{"compound": "ilmenite LiNbO3", "system": "N_O", "method": "r²SCAN with HSE06 band edges", "remark": "further charges may be stable", "transition level above valence band (+3/-1) [eV]": 2.37, "transition level below conduction band (+3/-1) [eV]": 3.13}
{"compound": "Ba1 Ge2 O5", "space_group": "Cmce", "system": "La_Ba", "method": "HSE06", "transition level above valence band (+1/0) [eV]": 3.88, "transition level below conduction band (+1/0) [eV]": 0.02}
{"compound": "In1 P1", "system": "Si_In", "method": "r²SCAN+rVV10 with HSE06 band edges", "remark": "further charges may be stable", "transition level above valence band (+1/0) [eV]": 1.41, "transition level below conduction band (+1/0) [eV]": 0.01, "experimental value": "In1 P1 (F-43m): defect level below the conduction band 7 meV (for Si, donor, In site)"}
{"compound": "Al2 As4 Sr3", "space_group": "C2/c", "system": "As_i", "method": "r²SCAN+rVV10 with HSE06 band edges", "transition level above valence band (+1/0) [eV]": 0.29, "transition level below conduction band (+1/0) [eV]": 1.49}
{"compound": "AgBiCr2O8", "space_group": "I-4", "system": "Cr vacancy, site 2d at 0 0.5 0.75", "method": "HSE06", "remark": "By its imaginary polar vibration the perfect crystal would distort at 0 K, and these numbers are for the undistorted form", "transition level above valence band (+2/+1) [eV]": 0.49, "transition level below conduction band (+2/+1) [eV]": 2.05, "transition level above valence band (-1/-2) [eV]": 1.49, "transition level below conduction band (-1/-2) [eV]": 1.05, "transition level above valence band (-2/-6) [eV]": 1.54, "transition level below conduction band (-2/-6) [eV]": 1.00}
{"compound": "O4 Sn1 Ti1", "space_group": "Cm", "system": "Fe_Sn, 2a site at (0.68, 0, 0.65)", "method": "HSE06", "transition level above valence band (-1/-2) [eV]": 3.01, "transition level below conduction band (-1/-2) [eV]": 0.66}
{"compound": "LuY3O6", "space_group": "C2", "system": "Lu vacancy, site 2a at 0 0.5 0", "method": "r²SCAN with HSE06 band edges", "transition level above valence band (-2/-3) [eV]": 1.93, "transition level below conduction band (-2/-3) [eV]": 3.66}
{"compound": "O10 Si3 Sr1 Y2", "space_group": "P-1", "system": "N_O, Wyck. 2i, x/a = 0.24, y/b = 0.89, z/c = 0.49", "method": "DD-RSH-CAM", "transition level above valence band (+3/+2) [eV]": 0.93, "transition level below conduction band (+3/+2) [eV]": 7.92, "transition level above valence band (+2/+1) [eV]": 2.35, "transition level below conduction band (+2/+1) [eV]": 6.51, "transition level above valence band (+1/0) [eV]": 3.00, "transition level below conduction band (+1/0) [eV]": 5.85}